| compound | symmetry | method | remark | total spin moment per formula unit [μB] |
|---|---|---|---|---|
| Hf2N2Po | P63/mmc | r2SCAN+rVV10 | - | 0.00 |
| V₄Tc₃Ni | Im-3m, cubic | DFT-r2SCAN | - | 2.26 |
| Y₃O₄I | P4/mmm, tetragonal | DFT-r2SCAN | - | 0.00 |
| NaCaPtAl | R3m, rhombohedral | DFT-r2SCAN | - | 0.00 |
| ScInTe3 | Cmc21 | DFT-r2SCAN | - | 0.00 |
| LaPtC | P4/mmm, tetragonal | DFT-r2SCAN | - | 0.00 |
| Mn₃NiN | Pm-3m, cubic | DFT-PBEsol | other calculations of this phase find no net moment | 7.11 |
| NiSnF6 | R-3 | r2SCAN+U | - | 0.00 |
| Fe5Sn7 | I4mm | DFT-r2SCAN | other calculations of this phase find no net moment | 12.31 |
| Sr7Mn4O12 | P21/c | r2SCAN+U | - | 0.00 |
| CuMn₂O₄ | C2/c, monoclinic | DFT-r2SCAN | - | 0.00 |
| Mg₁₀Mn₃O₁₆ | Pmmm, orthorhombic | r2SCAN+U | the magnetic order is undecided | 3.00 |
| CaSi₂B₂O₈ | Pnma, orthorhombic | DFT-r2SCAN | - | 0.00 |
| CrNiSe₂ | P-3m1, trigonal | DFT-HSE06 | - | 2.0 |
| In₂AsP | P-4m2, tetragonal | B3LYP | - | 0.00 |
| Zr₆BeGe₂ | P-62m, hexagonal | DFT-r2SCAN | - | 0.00 |